DFT results

Formula, Space group, System, Theory, Remark, Computed band gap [eV], experiment
monoclinic MoY2N3, "Pm, No. 6", -, r²SCAN, -, 0.00, -
monoclinic CuCsSe2, "P21/c, No. 14", -, r²SCAN, -, 1.18, -
trigonal PuMgCaO6, "P-31c, No. 163", -, HSE06, -, 2.26, -
tetragonal TiPbS3, "P4mm, No. 99", -, DD-RSH-CAM, -, 1.44, -
Ba(PF6)F, P-1, -, r²SCAN, -, 7.39, -
ZnNiTiO(PO4)2, Pnma, -, HSE06, -, 4.78, -
In7Te10, R32, at 4.5 GPa, GW (G0W0 from r²SCAN), -, 1.64, -
triclinic NaAsTeO5, "P-1, No. 2", -, HSE06, -, 4.64, -
tetragonal RuBaAs, "P4/nmm, No. 129", biaxially strained by -1% in the (001) plane, HSE06, -, 0.00, -
monoclinic CrVZr4N6, "C2/m, No. 12", -, HSE06, -, 0.00, -
trigonal TiCr5La5BaO18, "P3, No. 143", -, HSE06, -, 3.64, -
tetragonal W3Nb2Ta (1 1 0), "P4/mmm, No. 123", film 4.5 angstroms in thickness, HISS+SOC, -, 0.00, -
monoclinic GeSi2C3, "Cm, No. 8", biaxially strained by +1% in the (001) plane, HSE06, -, 1.22, -
triclinic CuFeO3H2F, "P1, No. 1", -, r²SCAN+U+rVV10, -, 2.10, -
monoclinic ThAc2LaP4, "P2/m, No. 10", -, r²SCAN+rVV10, -, 0.00, -
NaIn3As2Te2, P-4m2, -, HSE12, -, 1.21, -
monoclinic HoNaP4O12, "P21/c, No. 14", -, HSE06, 4f levels left out, 7.70, -
tetragonal Al2Ir3Ta, "P4/mmm, No. 123", 5 GPa, TASK, -, 0.00, -
monoclinic CoNaCs2F6, "C2/m, No. 12", -, HSE06, -, 4.06, -
tetragonal AuAgMgGeS4, "I-4, No. 82", -, RS-DDH+SOC, -, 1.84, -
AgLi2AsS4, I-42m, -, PBEsol, -, 1.28, -
mullite-type Al2Fe2Bi2O9, -, -, HSE06, -, 4.11, -
monoclinic Pa2CoS6, "P21/c, No. 14", -, HSE06, -, 1.06, -
orthorhombic InBa2TlO5, "Ima2, No. 46", -, HSE06, -, 1.42, -
monoclinic ZnCu2GeS3Te, "Cm, No. 8", "[001], [010] shear strain component = +4.5%", HSE06, -, 1.20, -
triclinic Au2Se6As2F12, "P-1, No. 2", -, HSE06, -, 2.14, -
trigonal AlGa3P2As2, "P3m1, No. 156", +1.6% uniaxial deformation along [1-100], PBEsol, -, 0.83, -
triclinic C18H28FeN14O2Se2, "P-1, No. 2", -, HSE06, -, 4.01, -
monoclinic NOF3, "P21/c, No. 14", -, HSE06, -, 7.68, -
rhombohedral GaHgSbTe, "R3m, No. 160", -, HSE06+D3, -, 0.43, -
PbNbNO2, P4/mmm, at 3 GPa, HSE06, -, 0.52, -
2H-SiC, -, -, r²SCAN+rVV10, -, 2.60, band gap = 3.2 eV (2H)